DFT results

crystal & symmetry & method & result \\
\hline
hexagonal Fe$_{3}$Sn & - & r²SCAN & r²SCAN-calculated μ_0M_s 1.65 T; anisotropy field μ0H_A (self-consistent r2SCAN) 1.9 T; theoretical maximum BH product from self-consistent r2SCAN calculations 540 kJ/m³; hardness parameter κ from self-consistent r2SCAN calculations 0.77 \\
Fe3Co5 & P4/mmm & r²SCAN & r²SCAN-calculated μ_0M_s 2.33 T \\